Task: estimate the G0W0 from r2SCAN result for CdIn2Mg (space group I4/mmm).
Answer: G0W0 quasiparticle lifetime of electrons 2 eV above the Fermi level 12.1 fs, mean free path for inelastic scattering of 2 eV electrons at the G0W0 level 18.0 nm, mean free path for inelastic scattering of 5 eV electrons at the G0W0 level 3.9 nm, τh at 2 eV (G₀W₀) 8.5 fs and hole IMFP at 2 eV (G0W0) 11.6 nm

Q: What does G0W0 from r2SCAN give for AlB2-type hafnium diboride?
A: The G0W0 quasiparticle lifetime of electrons 2 eV above the Fermi level is 32.7 fs, the mean free path for inelastic scattering of 2 eV electrons at the G0W0 level is 30.1 nm and the mean free path for inelastic scattering of 5 eV electrons at the G0W0 level is 4.0 nm.

Q: What does G0W0 from r2SCAN give for Al4AuSr (space group Cmcm) (start: r²SCAN)?
A: The G0W0 quasiparticle lifetime of electrons 2 eV above the Fermi level is 13.5 fs, the mean free path for inelastic scattering of 2 eV electrons at the G0W0 level is 7.2 nm, the τh at 2 eV (G₀W₀) is 8.3 fs, the hole IMFP at 2 eV (G0W0) is 4.9 nm and the mean free path for inelastic scattering of 5 eV electrons at the G0W0 level is 1.4 nm.

Q: What does G0W0 from r2SCAN give for AuHg3 (space group Pm-3m)?
A: The G0W0 quasiparticle lifetime of electrons 2 eV above the Fermi level is 12.1 fs, the mean free path for inelastic scattering of 2 eV electrons at the G0W0 level is 17.7 nm, the mean free path for inelastic scattering of 5 eV electrons at the G0W0 level is 4.2 nm, the τh at 2 eV (G₀W₀) is 8.2 fs and the hole IMFP at 2 eV (G0W0) is 6.7 nm.